Within DFT-LDA, ZnO (F$\bar{4}$3m) is found to have a unit-cell volume (Z = 4) of 92.02 Å³.
CsCuTeS3 (P213) was studied in r2SCAN+rVV10, where its unit-cell volume equals 759.8 Å³ and its number of formula units Z equals 4.
MgZnS$_2$ (I$\bar{4}$2d) was studied in MS1, where its unit-cell volume equals 341.5 Å³, its number of formula units Z equals 4 and its volume per atom equals 21.35 Å³.
Within MACE-MPA-0 (machine-learned potential), Ni$_5$Co$_5$Cu (Cm) is found to have a unit-cell volume of 243.0 Å³ and a number of formula units Z of 2.
Mg$_6$VO$_8$ (Fm$\bar{3}$m) was studied in r2SCAN+U, where its unit-cell volume equals 592.8 Å³ and its number of atoms in the cell equals 60.
Within vdW-DF3-opt1, Pt2Mo-type VNi$_2$ (Immm) is found to have a unit-cell volume of 66.08 Å³ and a number of formula units Z of 2.
Within PET-OMAD-S (machine-learned potential), CdIn (P4/nmm) is found to have a unit-cell volume (Z = 2) of 93.21 Å³.
Within MEAM (force field), hcp Al (P6$_3$/mmc) is found to have a unit-cell volume of 33.31 Å³, a number of atoms in the cell of 2 and a volume per atom of 16.66 Å³.
Within r2SCAN+SOC, YRhZn (Cmcm) is found to have a unit-cell volume of 225.1 Å³, a number of atoms in the cell of 12 and a volume per atom of 18.75 Å³.
Within PET-OMAD-S (machine-learned potential), Zr$_2$InN (R3m) is found to have a unit-cell volume (hexagonal axes) of 204.7 Å³, a number of atoms in the cell of 12 and a volume per atom of 17.05 Å³.
Within r2SCAN meta-GGA, Au$_5$Ga$_2$Pb$_2$ (C2/m) is found to have a unit-cell volume (18 atoms) of 384.4 Å³.
Within r2SCAN+rVV10, InSb3Se6 (P21/m) is found to have a unit-cell volume of 558.8 Å³ and a number of formula units Z of 2.
TiBiS$_2$ (P$\bar{6}$m2) was studied in DFT-LDA, where its unit-cell volume equals 81.63 Å³ and its number of atoms in the cell equals 4.
Ti$_2$CuAl (P4/mmm) was studied in PET-OMAD-S (machine-learned potential), where its unit-cell volume equals 58.96 Å³ and its number of formula units Z equals 1.
TiTaWSb (Pmmm) was studied in r2SCAN meta-GGA, where its unit-cell volume (8 atoms) equals 138.6 Å³ and its volume per atom equals 17.32 Å³.
Within PET-OMat-S (machine-learned potential), NiFe (Pmmn) is found to have a unit-cell volume (4 atoms) of 44.93 Å³ and a volume per atom of 11.23 Å³.
Within r2SCAN+SOC, Pt$_2$CuAl (I4/mmm) is found to have a unit-cell volume of 109.9 Å³, a number of formula units Z of 2 and a volume per atom of 13.73 Å³.
Ho$_2$SeS$_2$ (C2) was studied in r2SCAN meta-GGA, where its unit-cell volume equals 518.8 Å³ and its number of formula units Z equals 4.
LiPTeO6 (Imma) was studied in MACE-MPA-0 (machine-learned potential), where its unit-cell volume equals 429.8 Å³ and its number of atoms in the cell equals 36.
SrZnBr$_4$ (I$\bar{4}$2m) was studied in r2SCAN+rVV10, where its unit-cell volume equals 370.8 Å³, its number of formula units Z equals 2 and its volume per atom equals 30.90 Å³.
ScZrPdCu (F$\bar{4}$3m) was studied in r2SCAN meta-GGA, where its unit-cell volume (Z = 4) equals 284.5 Å³.
Within r2SCAN meta-GGA, Zr$_2$NiAs$_2$ (P6$_3$/mmc) is found to have a unit-cell volume of 175.1 Å³ and a number of formula units Z of 2.
Within r2SCAN+D3(BJ), SiSeS (P$\bar{4}$m2) is found to have a unit-cell volume of 135.2 Å³, a number of atoms in the cell of 6 and a volume per atom of 22.54 Å³.
Within SevenNet-l3i5 (machine-learned potential), BaSrZrSnO6 (F-43m) is found to have a unit-cell volume of 586.9 Å³ and a number of formula units Z of 4.
BaCrPa$_2$N$_5$ (Immm) was studied in r2SCAN meta-GGA, where its unit-cell volume equals 256.9 Å³ and its number of formula units Z equals 2.
La2OsRhSi4 (Amm2) was studied in GGA-PBEsol, where its unit-cell volume equals 298.4 Å³ and its number of atoms in the cell equals 16.
hexagonal TiB$_2$ was studied in rVV10, where its unit-cell volume equals 25.77 Å³ and its number of formula units Z equals 1.
Fe6GeSi (P4/mmm) was studied in GGA-PBE, where its unit-cell volume equals 94.48 Å³, its number of atoms in the cell equals 8 and its volume per atom equals 11.81 Å³.
N$_2$SeS$_2$Cl (Pbca) was studied in HSE06+D3, where its unit-cell volume equals 938.9 Å³ and its number of atoms in the cell equals 48.
Within GGA-PBEsol, HfVGe (I4/mmm) is found to have a unit-cell volume (Z = 4) of 193.1 Å³.
PtSnO (P3m1) was studied in rVV10, where its unit-cell volume (Z = 1) equals 51.02 Å³ and its volume per atom equals 17.01 Å³.
Within PET-OMat-S (machine-learned potential), Sc3Hf2ZrNi6 (C2/m) is found to have a unit-cell volume of 383.9 Å³, a number of formula units Z of 2 and a volume per atom of 16.00 Å³.